Compound, Symmetry, System, Theory, Remark, Result
K2BaMo2O8, R-3m, holes, HSE06 + spin-orbit coupling, "The holes are so heavy that they may hop rather than move in bands, which the calculation assumes", maximum PF/τ at 300 K 8.8 ×10¹⁰ W/(m K² s); maximum PF/τ at 600 K 14 ×10¹⁰ W/(m K² s); maximum PF/τ at 900 K 14 ×10¹⁰ W/(m K² s)
CaLa4Cu6S10, P-1, electrons, HSE06 + spin-orbit coupling, -, maximum PF/τ at 300 K 12 ×10¹⁰ W/(m K² s); maximum PF/τ at 600 K 20 ×10¹⁰ W/(m K² s); maximum PF/τ at 900 K 24 ×10¹⁰ W/(m K² s)
ilmenite-type MgSnO3, -, electrons, HSE06 + spin-orbit coupling, -, maximum PF/τ at 300 K 2.3 ×10¹⁰ W/(m K² s); maximum PF/τ at 600 K 6.4 ×10¹⁰ W/(m K² s); maximum PF/τ at 900 K 12 ×10¹⁰ W/(m K² s)
BiInS, "C2/m, monoclinic", holes, HSE06 + spin-orbit coupling, -, maximum PF/τ at 300 K 15 ×10¹⁰ W/(m K² s); maximum PF/τ at 600 K 30 ×10¹⁰ W/(m K² s); maximum PF/τ at 900 K 40 ×10¹⁰ W/(m K² s)
Ba2LaNbO6, C2/m, holes, r2SCAN + spin-orbit coupling, -, maximum PF/τ at 300 K 24 ×10¹⁰ W/(m K² s); maximum PF/τ at 600 K 37 ×10¹⁰ W/(m K² s); maximum PF/τ at 900 K 43 ×10¹⁰ W/(m K² s)
Ba5As2O2, "Ima2, orthorhombic", electrons, HSE06 + spin-orbit coupling, -, largest ratio of power factor to scattering time at 300 K with a thermopower of at least 100 μV/K in magnitude 2.1 ×10¹⁰ W/(m K² s)
CdI2-type SiS2, -, holes, r2SCAN + spin-orbit coupling, -, maximum PF/τ at 300 K 63 ×10¹⁰ W/(m K² s); maximum PF/τ at 600 K 130 ×10¹⁰ W/(m K² s); maximum PF/τ at 900 K 170 ×10¹⁰ W/(m K² s)
Ca2ZnO3, "Immm, orthorhombic", holes, HSE06 + spin-orbit coupling, -, maximum PF/τ at 300 K 56 ×10¹⁰ W/(m K² s); maximum PF/τ at 600 K 85 ×10¹⁰ W/(m K² s); maximum PF/τ at 900 K 92 ×10¹⁰ W/(m K² s)
TaSbO5, C2/c, electrons, HSE06 + spin-orbit coupling, -, maximum PF/τ at 300 K 7.0 ×10¹⁰ W/(m K² s); maximum PF/τ at 600 K 20 ×10¹⁰ W/(m K² s); maximum PF/τ at 900 K 36 ×10¹⁰ W/(m K² s)
Sr3SiO5, "P4/ncc, tetragonal", electrons, r2SCAN + spin-orbit coupling, -, maximum PF/τ at 300 K 6.0 ×10¹⁰ W/(m K² s); maximum PF/τ at 600 K 17 ×10¹⁰ W/(m K² s); maximum PF/τ at 900 K 27 ×10¹⁰ W/(m K² s)
TiO2, Pnma, holes, HSE06 + spin-orbit coupling, -, maximum PF/τ at 300 K 19 ×10¹⁰ W/(m K² s); maximum PF/τ at 600 K 35 ×10¹⁰ W/(m K² s); maximum PF/τ at 900 K 43 ×10¹⁰ W/(m K² s)
Ca2GeO4, "Fddd, orthorhombic", electrons, r2SCAN + spin-orbit coupling, -, maximum PF/τ at 300 K 2.7 ×10¹⁰ W/(m K² s); maximum PF/τ at 600 K 7.6 ×10¹⁰ W/(m K² s); maximum PF/τ at 900 K 14 ×10¹⁰ W/(m K² s)
CdCN2, "R-3m, rhombohedral", electrons, r2SCAN + spin-orbit coupling, -, maximum PF/τ at 300 K 13 ×10¹⁰ W/(m K² s); maximum PF/τ at 600 K 39 ×10¹⁰ W/(m K² s); maximum PF/τ at 900 K 71 ×10¹⁰ W/(m K² s)
Mg2SnSiP4, "I-4, tetragonal", electrons, r2SCAN + spin-orbit coupling, -, maximum PF/τ at 300 K 8.7 ×10¹⁰ W/(m K² s); maximum PF/τ at 600 K 31 ×10¹⁰ W/(m K² s); maximum PF/τ at 900 K 57 ×10¹⁰ W/(m K² s)
BaSrHfZrO6, "P2_1, monoclinic", electrons, HSE06 + spin-orbit coupling, -, largest ratio of power factor to scattering time at 300 K with a thermopower of at least 100 μV/K in magnitude 8.7 ×10¹⁰ W/(m K² s); largest ratio of power factor to scattering time at 600 K with a thermopower of at least 100 μV/K in magnitude 35 ×10¹⁰ W/(m K² s)
lanarkite (Pb2O(SO4)), -, holes, r2SCAN + spin-orbit coupling, -, maximum PF/τ at 300 K 16 ×10¹⁰ W/(m K² s); maximum PF/τ at 600 K 26 ×10¹⁰ W/(m K² s); maximum PF/τ at 900 K 31 ×10¹⁰ W/(m K² s)
ZnInGaSe4, "I-4, tetragonal", electrons, HSE06 + spin-orbit coupling, -, maximum PF/τ at 300 K 1.6 ×10¹⁰ W/(m K² s); maximum PF/τ at 600 K 4.3 ×10¹⁰ W/(m K² s); maximum PF/τ at 900 K 7.6 ×10¹⁰ W/(m K² s)
Hg2Ge2As3P, C2, electrons, r2SCAN + spin-orbit coupling, "The undoped crystal's own electrons and holes change the coefficient by 10 μV/K or more up to 10¹⁸ per cm³ at 300 K, up to 10¹⁹ at 600 K and up to 10¹⁹ at 900 K, and the second set's often at heavier doping and lower temperature too. Those values hang on the gap, and on giving electrons and holes the same relaxation time. r2SCAN usually makes a gap too narrow. HSE06 gives these bands a gap of 0.04 eV", largest ratio of power factor to scattering time at 300 K with a thermopower of at least 100 μV/K in magnitude 0.99 ×10¹⁰ W/(m K² s)
Ag5AuF6, C2/m, holes, r2SCAN + spin-orbit coupling, "The undoped crystal's own electrons and holes change the coefficient by 10 μV/K or more up to 10¹⁸ per cm³ at 600 K and up to 10²⁰ at 900 K, and the second set's often at heavier doping and lower temperature too. Those values, of which some even have their sign reversed, hang on the gap, and on giving electrons and holes the same relaxation time. r2SCAN usually makes a gap too narrow. HSE06 gives these bands a gap of 1.76 eV", maximum PF/τ at 300 K 16 ×10¹⁰ W/(m K² s); maximum PF/τ at 600 K 28 ×10¹⁰ W/(m K² s); maximum PF/τ at 900 K 32 ×10¹⁰ W/(m K² s)
hexagonal HoH3, -, electrons, r2SCAN + spin-orbit coupling, "The undoped crystal's own electrons and holes change the coefficient by 10 μV/K or more up to 10¹⁹ per cm³ at 300 K, up to 10²⁰ at 600 K and up to 10²⁰ at 900 K, and the second set's often at heavier doping and lower temperature too. Those values, of which some even have their sign reversed, hang on the gap, and on giving electrons and holes the same relaxation time. r2SCAN usually makes a gap too narrow. In the DFT code and without spin-orbit coupling, HSE06 gives these bands a gap of 0.18 eV", maximum PF/τ at 300 K 2.4 ×10¹⁰ W/(m K² s); maximum PF/τ at 600 K 6.6 ×10¹⁰ W/(m K² s); maximum PF/τ at 900 K 12 ×10¹⁰ W/(m K² s)
La2GaAlO6, "C2/m, monoclinic", holes, r2SCAN + spin-orbit coupling, -, maximum PF/τ at 300 K 46 ×10¹⁰ W/(m K² s); maximum PF/τ at 600 K 69 ×10¹⁰ W/(m K² s); maximum PF/τ at 900 K 75 ×10¹⁰ W/(m K² s)
CaBi2O4, "Imma, orthorhombic", holes, r2SCAN + spin-orbit coupling, -, maximum PF/τ at 300 K 10 ×10¹⁰ W/(m K² s); maximum PF/τ at 600 K 21 ×10¹⁰ W/(m K² s); maximum PF/τ at 900 K 28 ×10¹⁰ W/(m K² s)
Zn4OF6, "P4_2/nmc, tetragonal", electrons, HSE06 + spin-orbit coupling, -, maximum PF/τ at 300 K 2.7 ×10¹⁰ W/(m K² s); maximum PF/τ at 600 K 7.5 ×10¹⁰ W/(m K² s); maximum PF/τ at 900 K 13 ×10¹⁰ W/(m K² s)
RbSbS2, "P-1, triclinic", holes, r2SCAN + spin-orbit coupling, -, maximum PF/τ at 300 K 8.3 ×10¹⁰ W/(m K² s); maximum PF/τ at 600 K 11 ×10¹⁰ W/(m K² s); maximum PF/τ at 900 K 13 ×10¹⁰ W/(m K² s)
Ruddlesden-Popper Sr2TiO4, -, holes, r2SCAN + spin-orbit coupling, -, maximum PF/τ at 300 K 22 ×10¹⁰ W/(m K² s); maximum PF/τ at 600 K 43 ×10¹⁰ W/(m K² s); maximum PF/τ at 900 K 52 ×10¹⁰ W/(m K² s)
Sr2MgTeO6, "C2/m, monoclinic", electrons, r2SCAN + spin-orbit coupling, -, maximum PF/τ at 300 K 2.8 ×10¹⁰ W/(m K² s); maximum PF/τ at 600 K 7.6 ×10¹⁰ W/(m K² s); maximum PF/τ at 900 K 13 ×10¹⁰ W/(m K² s)
ZnTaO3, "P-1, triclinic", electrons, r2SCAN + spin-orbit coupling, -, maximum PF/τ at 300 K 11 ×10¹⁰ W/(m K² s); maximum PF/τ at 600 K 29 ×10¹⁰ W/(m K² s); maximum PF/τ at 900 K 50 ×10¹⁰ W/(m K² s)
TlNdS2, "R-3m, rhombohedral", holes, r2SCAN + spin-orbit coupling, -, maximum PF/τ at 300 K 2.6 ×10¹⁰ W/(m K² s); maximum PF/τ at 600 K 7.3 ×10¹⁰ W/(m K² s); maximum PF/τ at 900 K 21 ×10¹⁰ W/(m K² s)
TiGeO4, "Cmmm, orthorhombic", holes, HSE06 + spin-orbit coupling, -, maximum PF/τ at 300 K 5.5 ×10¹⁰ W/(m K² s); maximum PF/τ at 600 K 15 ×10¹⁰ W/(m K² s); maximum PF/τ at 900 K 28 ×10¹⁰ W/(m K² s)
ZnInAsTe, "R3m, rhombohedral", electrons, r2SCAN + spin-orbit coupling, "The undoped crystal's own electrons and holes change the coefficient by 10 μV/K or more up to 10¹⁸ per cm³ at 900 K, and the second set's often at heavier doping and lower temperature too. Those values hang on the gap, and on giving electrons and holes the same relaxation time. r2SCAN usually makes a gap too narrow. HSE06 gives these bands a gap of 0.81 eV", maximum PF/τ at 300 K 0.86 ×10¹⁰ W/(m K² s); maximum PF/τ at 600 K 2.4 ×10¹⁰ W/(m K² s); maximum PF/τ at 900 K 4.9 ×10¹⁰ W/(m K² s)
NaScSi2O6, C2/c, electrons, r2SCAN + spin-orbit coupling, "The electrons are so heavy that they may hop rather than move in bands, which the calculation assumes", maximum PF/τ at 300 K 13 ×10¹⁰ W/(m K² s); maximum PF/τ at 600 K 18 ×10¹⁰ W/(m K² s); maximum PF/τ at 900 K 18 ×10¹⁰ W/(m K² s)
LaInOSe2, "P4/nmm, tetragonal", holes, HSE06 + spin-orbit coupling, -, maximum PF/τ at 300 K 4.5 ×10¹⁰ W/(m K² s); maximum PF/τ at 600 K 14 ×10¹⁰ W/(m K² s); maximum PF/τ at 900 K 27 ×10¹⁰ W/(m K² s)